Computed values

We ran r2SCAN+rVV10 with HSE06 band edges on cubic AcH₂(111) deposited on orthorhombic K₂S₃(110) (remark: this method failed a lab check: a barrier's change between two metals on one substrate) and found that its electron barrier is 0.55 eV and its hole barrier is 1.82 eV. We ran r²SCAN on the (001) surface of MgCo2Si (P4/mmm) (ending in half a plane of Mg over Co) and found that its tensile surface stress averaged over directions is 4.1 N/m. When trigonal Y₂Se₂Te (P3̄m1, No. 164) (constrained to the Y₂S₂Te lattice) is calculated with PBEsol, the lowest optical phonon at the zone centre (negative if imaginary) is 87.35 cm⁻¹. We ran r2SCAN+rVV10 on tetragonal BiZrCa (P4/nmm, No. 129) and found that its bulk modulus is 61 GPa. We ran r2SCAN, from the optical spectrum on tetragonal La₂BaO₂ (I4/mmm, No. 139) and found that its plasma energy of the free electrons is 1.93 eV. When tetragonal PtRhMn₂ (P4/mmm, No. 123) is calculated with r²SCAN, the mean interband ε2 from 800 to 2500 nm is 27. We ran r²SCAN on KLi4AlO4 (P21/c) and found that its r2SCAN gap without the coupling is 4.92 eV. When orthorhombic Au₅CaGe₂ (Immm, No. 71) is calculated with MACE-MPA-0 (machine-learned potential), the volume is 21 Å³ per atom.